DFT results

## BiSc3Sb2 (Immm, #71)
r2SCAN+rVV10 results
energy above hull: 6 meV/atom
cohesive energy: 4.50 eV/atom
states at Fermi level: 0.15 per eV per atom
unenhanced Sommerfeld coefficient: 2.10 mJ/(mol K²)
density: 6.33 g/cm³
formation energy with spin-orbit coupling: -1.034 eV/atom

## AlPd12Zr3 (P4/mmm, #123)
DFT (r2SCAN) results
energy above hull: 0.0 meV/atom
cohesive energy: 5.17 eV/atom
states at Fermi level: 0.12 per eV per atom
unenhanced Sommerfeld coefficient: 4.5 mJ/(mol K²)
density: 10.49 g/cm³